First-principles data

chalcopyrite BeGeAs2
functional: a search for surface states (r²SCAN)
remark: may differ on a face or cut of like energy
calculated in-gap extent of unoccupied surface states below the bulk CBM: 0.47 eV
calculated energy by which filled surface states extend into the bandgap: 0.00 eV
calculated energy range of the band gap covered by surface states: 0.47 eV

Cd2SnSiP4 [I-4, no. 82]
functional: a search for surface states (r²SCAN)
remark: may differ on a face or cut of like energy
calculated in-gap extent of unoccupied surface states below the bulk CBM: 0.48 eV
calculated energy by which filled surface states extend into the bandgap: 0.00 eV
calculated energy range of the band gap covered by surface states: 0.48 eV